r2SCAN+rVV10 shifted to the HSE06 gap predicts that tetragonal GeF4 (space group I4/mmm) has an ordinary refractive index at 589 nm of 1.49 and an index of refraction along c at a wavelength of 589 nm of 1.53. r2SCAN+rVV10 shifted to the HSE06 gap predicts that TlCeP2S7 (space group P21/c) has a refractive index n for 589 nm light polarised nearly normal to the b–c plane of 2.23, an index of refraction along b at a wavelength of 589 nm of 2.25 and an index of refraction at 589 nm for light polarized 3° from the c-axis of 2.28.